Calculated properties

r²SCAN+U gives orthorhombic RbLuNiO₃ (No. 63) a distance to the convex hull of 134 meV per atom and a mass per unit volume of 6.18 g/cc.
r2SCAN predicts that monoclinic AgV₃O₈ (No. 11) has a distance to the convex hull of 0.0 meV per atom, an energy of cohesion of 5.53 eV atom⁻¹ and a mass per unit volume of 4.32 g/cc.
HSE06 predicts that triclinic TlMn₃Al₇SnTe₁₆ (No. 1) has a mass per unit volume of 4.82 g/cc and an energy relative to the most stable decomposition products of 66 meV per atom.
MACE-MPA-0 (machine-learned potential) predicts that tetragonal Ta₅MoCo₄ (No. 123) has a C44 of 42.48 GPa, an isotropic Poisson ratio (VRH) of 0.387, a v_L (polycrystal) of 4.436 km s⁻¹, a transverse elastic wave velocity in the polycrystal of 1.903 km s⁻¹ and a Θ_D (elastic) of 261.1 K.
r2SCAN predicts that orthorhombic TiCo₅ (No. 65) has a reflectance (λ = 450 nm) of 61 %, a reflectance (λ = 550 nm) of 59 %, a reflectance (λ = 633 nm) of 58 % and a reflectance (λ = 650 nm) of 58 %.
SCAN+rVV10 predicts that a two-dimensional structure of monoclinic ordered Hf₀.₂Zr₀.₈Se₂ (No. 12) (2-layer-thick film) has a surface ionization energy of 5.92 eV.
r2SCAN gives hexagonal NaY₃SiS₇ (No. 173) a high-frequency relative permittivity of 6.27, a lattice contribution to the static dielectric constant of 9.39, an optical refractive index of 2.50, a birefringence of 0.031, a below-gap reflectance of 0.184 and an electronic part of the polarisability (α_el) of 37.4 Å³ per formula unit.
HSE06 gives Se vacancy in Mg3Se2S (Cc) (site 4a at 0.38 0.08 0.13) (remark: further charges may be stable) an ε(2+/0) − E_v of 2.09 eV and an E_c − ε(2+/0) of 1.76 eV.
r²SCAN+rVV10 predicts that SbSCl9 (R-3m) has a ⟨q_Bader⟩(Sb) of 2.35 e, a ⟨q_Bader⟩(S) of 1.00 e and a ⟨q_Bader⟩(Cl) of -0.37 e.
r2SCAN predicts that tetragonal Ge (No. 96) (at 300 kelvin) has a phonon thermal conductivity of 18 W/m·K, a monoisotopic lattice thermal conductivity of 18 W/m·K, a phonon thermal conductivity for a grain size of 100 nm of 5.4 W/m·K, a lattice component of thermal diffusivity of 9.5 mm²/s, a C_V per unit volume of 1.85 MJ/(m³ K) and a heat-capacity-weighted anharmonic phonon linewidth as a percentage of frequency of 0.58. In the lab, Ge (diamond, Fd-3m) shows a thermal conductivity of 58.6 W/(m K).
r²SCAN+rVV10 gives triclinic C₁₀H₇Cl₂NO (No. 2) an elastic stiffness C11 of 19.5 GPa, an elastic stiffness C12 of 5.8 GPa, an elastic stiffness C13 of 8.3 GPa, an elastic stiffness C22 of 32.7 GPa, an elastic stiffness C23 of 7.7 GPa and an elastic stiffness C33 of 27.7 GPa.
r²SCAN+rVV10 predicts that monoclinic Rb₂Sc₂PaS₆ (No. 12) has an effective mass of electrons at an angle of 9° to the crystallographic a axis of 1.2 mₑ, an electron effective mass along b of 1.6 mₑ and an electron mass 9° off the ab-plane normal of 1.9 mₑ.